Simulation summary

With MS2, we obtain for cubic perovskite CaTiO3 a unit cell volume of 57.66 Å³ and a number of formula units Z of 1.
Calculations on Sr2FeO3F (No. 129) with r2SCAN+U yield a unit cell volume of 196.4 Å³, a number of formula units Z of 2 and a volume per atom of 14.03 Å³.